First-principles data

Formula  Space group  Case  Functional  Remark  Result
2H-ZnS  -  (0001) biaxial strain, ε = -0.75%  DFT (PBE)  -  strain energy 1.025 meV atom⁻¹; avg. in-plane stress (+ = tension) -1.095 GPa
MgAl2O4 spinel  -  ε_biax = -1.5% in the (001) plane, all other strains zero  DFT (PBEsol)  -  strain energy 6.250 meV atom⁻¹; avg. in-plane stress (+ = tension) -6.747 GPa
zinc-blende BP  F-43m  -0.5% uniaxial strain parallel to [110]  DFT (PBEsol)  -  strain energy 0.369 meV atom⁻¹; uniaxial stress (+ tensile, − compressive) -1.939 GPa
InTe  Fm-3m  ε_biax = -3% in the (111) plane, all other strains zero  vdW-DF-C09  doubtful  strain energy 18.02 meV atom⁻¹